Calculated properties

According to OFR2, VMoSb4 (space group Cm) has a unit cell volume of 249.8 Å³ and a number of formula units Z of 2. According to r2SCAN+rVV10, Th8SbAs3O4N4 (space group P3m1) has a unit cell volume of 404.0 Å³ and a number of atoms in the cell of 20. According to vdW-DF-cx, In2GaAsSb2 (space group C2) has a unit cell volume (12 atoms) of 301.2 Å³. At the r²SCAN level, Pt8Au (space group Immm) shows a unit cell volume of 279.8 Å³, a number of formula units Z of 2 and a volume per atom of 15.54 Å³. According to Stillinger-Weber (force field), Hg3ZnS2Se2 (space group P3m1) has a unit cell volume of 201.1 Å³, a number of formula units Z of 1 and a volume per atom of 25.13 Å³. At the HSE06 level, Ge (space group Cmmm) shows a unit cell volume (2 atoms) of 37.36 Å³ and a volume per atom of 18.68 Å³. According to r2SCAN+U, Cu16In7HfO32 (space group C2) has a unit cell volume of 1152 Å³ and a number of formula units Z of 2. According to r²SCAN, Ca3Cd8 (space group Immm) has a unit cell volume of 548.9 Å³ and a number of atoms in the cell of 22. At the vdW-DF-cx level, tetragonal RbH2PO4 shows a unit cell volume (32 atoms) of 416.6 Å³. At the r2SCAN+rVV10 level, C11H11N3O7 (space group P-1) shows a unit cell volume of 602.2 Å³ and a number of atoms in the cell of 64. At the PET-OMAD-S (machine-learned potential) level, La2NiZnS6 (space group R-3) shows a unit cell volume (hexagonal axes) of 574.1 Å³ and a number of atoms in the cell of 30. According to PBE, orthorhombic SrCuO2 has a unit cell volume (Z = 4) of 236.9 Å³. According to MACE-MPA-0 (machine-learned potential), Ba3SrAu2O4I2 (space group Cm) has a unit cell volume of 690.4 Å³ and a number of formula units Z of 2. According to r²SCAN, Cs2NaInF6 (space group Fm-3m) has a unit cell volume (40 atoms) of 701.6 Å³. At the PBE level, HfZrTa2O8 (space group P-4m2) shows a unit cell volume of 132.5 Å³ and a number of atoms in the cell of 12. At the MACE-MPA-0 (machine-learned potential) level, TaNbRu2Co2 (space group Imm2) shows a unit cell volume (12 atoms) of 169.4 Å³. According to r²SCAN, Li2Ba (space group Imma) has a unit cell volume of 445.2 Å³ and a number of formula units Z of 4. According to PET-MAD-S 1.6 (machine-learned potential), Cd2Zn2Se3Te (space group Pmm2) has a unit cell volume of 216.5 Å³, a number of formula units Z of 1 and a volume per atom of 27.06 Å³. At the PBEsol level, BaFe2SnO6 (space group P4/mmm) shows a unit cell volume (Z = 1) of 112.3 Å³. According to OFR2, Si3Ge5 (space group Pmm2) has a unit cell volume of 172.3 Å³ and a number of atoms in the cell of 8. At the r2SCAN+rVV10 level, K2MgSe2 (space group Ibam) shows a unit cell volume of 607.4 Å³ and a number of atoms in the cell of 20. According to PBE, NaYSe2 (space group R-3m) has a unit cell volume (hexagonal axes) of 311.6 Å³ and a number of formula units Z of 3. According to rev-vdW-DF2, Li2SrGeS4 (space group I-42m) has a unit cell volume of 333.1 Å³ and a number of atoms in the cell of 16. At the r²SCAN level, CaMgCd2Te4 (space group I-4) shows a unit cell volume (16 atoms) of 592.6 Å³. According to HSE06, MgHg2Se3 (space group Cmc21) has a unit cell volume (24 atoms) of 681.5 Å³. According to r2SCAN+rVV10, ScO2 (space group C2/m) has a unit cell volume of 125.5 Å³ and a number of formula units Z of 4. At the r2SCAN+rVV10 level, Mg3Al2Se6 (space group R-3m) shows a unit cell volume (hexagonal axes) of 746.5 Å³ and a number of atoms in the cell of 33. At the r2SCAN+rVV10+SOC level, KCuInGaTe4 (space group I-4) (remark: doubtful: it relaxed to a cell whose proportions differ from the given one's by over 8%) shows a unit cell volume (16 atoms) of 507.2 Å³ and a volume per atom of 31.70 Å³. According to rev-vdW-DF2, CaPdBr6 (space group R-3) has a unit cell volume (hexagonal axes, 24 atoms) of 675.1 Å³. At the r2SCAN+rVV10 level, Sc2Si5Sb3 (space group Cm) shows a unit cell volume of 485.2 Å³ and a number of formula units Z of 2. At the PBE level, cubic perovskite PbTiO3 shows a unit cell volume (Z = 1) of 62.51 Å³. At the r²SCAN level, Cs2PdBi2 (space group Cmcm) shows a unit cell volume (Z = 4) of 837.5 Å³ and a volume per atom of 41.88 Å³.